B2 IrAl (Pm-3m) | CHGNet 0.3.0 (machine-learned potential) | mean atomic volume: 13.7 Å³/atom
Mo (Im-3m) | MS2 | DOS within ~0.4 eV of E_F: 0.605 states/eV per atom